First-principles data

Compound	Symmetry	Case	Method	Result
BSiGeAs	P-4, #81	2/2 superlattice	PET-MAD-S 1.6 (machine-learned potential)	shear modulus (VRH average) 68.28 GPa; VRH-averaged elastic modulus E 166.4 GPa; Hill-averaged Poisson ratio 0.219; Vickers hardness (empirical model) 10.31 GPa; longitudinal sound velocity v_l (polycrystalline) 6.459 km/s; transverse sound velocity v_t of the polycrystalline aggregate 3.876 km/s
HfAuGa	F-43m, #216	-	PET-MAD-S 1.6 (machine-learned potential)	shear modulus (VRH average) 32.93 GPa; VRH-averaged elastic modulus E 91.07 GPa; elastic stiffness coefficient c11 153.7 GPa; elastic stiffness coefficient c12 117.5 GPa; elastic stiffness coefficient c44 49.10 GPa; maximum zone-centre vibrational frequency of the computational cell 173.1 cm⁻¹